formula & symmetry & theory & volume of the unit cell (Z = 2) [Å³] \\
\hline
monoclinic Au$_5$Sn & C2/m, #12 & TPSS & 219.8 \\